{"formula": "hexagonal RhZn₂Al₆", "sg": "P6̄2m", "xc": "PBEsol+DMFT", "electronic heat capacity coefficient γ [mJ/(mol K²)]": 6.336}
{"formula": "hexagonal Ti₅Al₄", "sg": "P6₃/mcm", "xc": "PBEsol+DMFT", "electronic heat capacity coefficient γ [mJ/(mol K²)]": 25.470}